Calculated properties

Crystal; Space group; System; Method; Remark; Result
CoAs2; #14; S_As, crystallographic site 4e at (0.16, 0.13, 0.83), synthesis conditions most favoring the defect; r2SCAN with HSE06 band edges; -; "formation energy at the VBM for charge state +1 0.00 eV; formation energy at the VBM for charge state 0 0.27 eV"
RhS4; #14; -; r2SCAN+rVV10; -; "modulus of rigidity (G) 16.7 GPa; tensile modulus 43.8 GPa; Poisson's ratio σ 0.31; density ρ 4.01 g/cm³; B 33.2 GPa; elastic anisotropy (universal index) 9.7"
KHg2-type Al2Sr; -; -; r2SCAN meta-GGA; -; "plasma energy ħω_p along a 3.1 eV; b-axis plasma energy 1.8 eV; plasma frequency ωp along c 2.1 eV"
RuMn2V3; #123; -; r2SCAN meta-GGA; -; average volume per atom 13.4 Å3/atom
VHCl4; #15; -; r2SCAN+U+rVV10; -; "energy above the hull (EAH) 52 meV/atom; density ρ 2.25 g/cm³"
MgTi5O10; P21/m; -; HSE06 hybrid DFT; -; maximum absolute local magnetic moment on Ti (atomic-sphere integration) 0.65 μB
Cu2MgSiS4; Pmn21; -; r2SCAN+rVV10; -; B0 83 GPa
AlZnBO4; #82; biaxially strained by +1.6% in the (001) plane; HSE06 hybrid DFT; -; calculated Eg^dir 6.191 eV
ZnAgCaSi2; #119; biaxially strained by +1.5% in the (001) plane; DFT (PBEsol); without LO-TO splitting; highest phonon wavenumber at q = 0 (without LO–TO splitting) 456 cm⁻¹
Ga5Bi3O12; #161; -; r2SCAN+rVV10; -; B0 158 GPa
Zr6CN; #163; -; r2SCAN meta-GGA; -; "4d-projected local density of states at the Fermi level per eV per zirconium atom 0.90; 2p-projected local density of states at the Fermi level per eV per carbon atom 0.18; 2p-projected local density of states at the Fermi level per eV per nitrogen atom 0.10"
WHfC; #157; -; PET-OMAD-S (machine-learned potential); -; "Hill shear modulus 131.1 GPa; Hill-averaged Young's modulus 333.3 GPa; c11 406.1 GPa; c12 144.2 GPa; c13 168.5 GPa; c33 412.6 GPa"
CaLi2C4; #62; -; HSE06 hybrid DFT; -; calculated band gap 4.16 eV
PbH3Br; #36; -; r2SCAN-L; -; electron effective mass 0.42 m_e
SrZrGe2O7; C2; -; r2SCAN meta-GGA; -; "mean onsite force constant of the strontium atoms 140 N/m; mean onsite force constant of the zirconium atoms 363 N/m; mean onsite force constant of the germanium atoms 578 N/m; mean onsite force constant of the oxygen atoms 252 N/m"
Ag2CuPd3; #65; -; r2SCAN meta-GGA; -; "imaginary part of the dielectric constant due to interband transitions at 3 eV 9.7; imaginary part of the dielectric constant due to interband transitions at 5 eV 4.8"
BiK2Rb4Sb; #187; -; r2SCAN+rVV10; -; "effective mass of electrons in the (001) plane 0.16 m_e; electron effective mass along c 0.13 m_e"
Ni7Hf3; #2; -; r2SCAN meta-GGA; -; "elastic stiffness C44 48.0 GPa; elastic stiffness C55 74.3 GPa; elastic stiffness C66 66.8 GPa; elastic stiffness C14 -9.9 GPa; elastic stiffness C15 -10.4 GPa; elastic stiffness C16 -21.4 GPa"
GeWO5; #139; -; r2SCAN+rVV10; -; E_form -1.79 eV per atom
alpha-MnAs; #194; -; r2SCAN meta-GGA; -; "450 nm reflectance 41 %; 550 nm reflectance 52 %; 633 nm reflectance 59 %; 650 nm reflectance 59 %"
BaGe7P12; #148; -; HSE06 with spin–orbit coupling; -; undoped Seebeck coefficient at 900 K 133 μV K⁻¹
Sn2Ba3Sb2; #12; -; r2SCAN+rVV10; -; "per-atom electron population of the occupied Ba(5p) states 6.0; band center ε_5p − E_VBM of occupied Ba states -14.03 eV; per-atom electron population of the occupied Sn(5s) states 1.6; band center ε_5s − E_VBM of occupied Sn states -7.50 eV; per-atom electron population of the occupied Sn(5p) states 3.1; per-atom electron population of the occupied Sb(5s) states 1.7"
low quartz (SiO2); -; C_O-As_Si; HSE06 hybrid DFT; "As_Si–C_O(+4) may not be converged; As_Si–C_O can rearrange into a lower defect; the host may rearrange around As_Si–C_O(+4)"; total magnetic moment in charge state +4 1 μB
Ag2Se; P212121; -; r2SCAN with spin–orbit coupling; The undoped crystal's own electrons and holes change the coefficient by 10 μV/K or more up to 10²⁰ per cm³ at 300 K, up to 10²⁰ at 600 K and up to 10²¹ at 900 K, and the second set's often at heavier doping and lower temperature too. Those values, of which some even have their sign reversed, hang on the overlap, and on giving electrons and holes the same relaxation time. r2SCAN can close a real gap. HSE06 gives these bands no gap; "ratio of a-axis electrical conductivity to relaxation time at 300 K without doping 2.5 ×10¹⁸ per Ω m s; ratio of a-axis electrical conductivity to relaxation time at 600 K without doping 4.2 ×10¹⁸ per Ω m s; ratio of a-axis electrical conductivity to relaxation time at 900 K without doping 6.6 ×10¹⁸ per Ω m s; σbb/τ at zero doping and T = 300 K 3.0 ×10¹⁸ per Ω m s; σbb/τ at zero doping and T = 600 K 6.1 ×10¹⁸ per Ω m s; σbb/τ at zero doping and T = 900 K 9.6 ×10¹⁸ per Ω m s"
Y2Au3Al4Si2; Cmmm; -; r2SCAN meta-GGA; metallic, and in good metals electrons carry most of the heat; "bulk-to-shear modulus ratio 2.23; longitudinal sound velocity 4.94 km s⁻¹; sound velocity vT (shear mode) 2.62 km s⁻¹; mean acoustic wave velocity 2.93 km s⁻¹; Debye characteristic temperature 326 K; glass limit of κ_lat 0.79 W/(m·K)"
K2ThI4Br2; C2/m; -; r2SCAN+rVV10; -; E_form -1.68 eV per atom
PtTlH2Cl8; #12; -; r2SCAN+rVV10; -; "hole effective mass at 5 degrees from the crystallographic c direction 4.8 m_e; hole effective mass mh* at 5° from the (100) normal 34 m_e; effective mass of holes in the b direction 34 m_e"
Co7Ba6F26; #8; -; HSE06 hybrid DFT; -; calculated min. direct gap 4.78 eV
C6H8AgIN2; #2; -; r2SCAN+rVV10; -; "modulus of rigidity (G) 4.2 GPa; tensile modulus 11.3 GPa; Poisson's ratio σ 0.35; density ρ 2.76 g/cm³; B 12.0 GPa; elastic anisotropy (universal index) 5.2"
RuTiZr; #107; -; r2SCAN meta-GGA; -; "D(E) averaged from about 0.2 eV below to about 0.2 eV above EF 0.897 states/eV per atom; ⟨vF⟩ 3.098 10⁵ m/s; ħω_p (directional average) 4.168 eV; Drude plasma frequency for light polarized in the basal plane 4.687 eV; ωp ∥ c 2.859 eV; directionally averaged resistivity–mean free path product 10.15 10⁻¹⁶ Ω m²"
Mo6HgS8; #148; -; r2SCAN meta-GGA; -; "5d-projected local density of states at the Fermi level per eV per mercury atom 0.019; 4d-projected local density of states at the Fermi level per eV per molybdenum atom 0.93; 3p-projected local density of states at the Fermi level per eV per sulfur atom 0.28"
AlK2RbF6; #14; -; r2SCAN with spin–orbit coupling; -; "valence-band spin-splitting energy 0.00 meV; linear spin-splitting coefficient for holes 0.00 eV Å; spin-orbit-induced spin splitting in the conduction band 0.00 meV; linear spin-splitting coefficient of the conduction band 0.00 eV Å"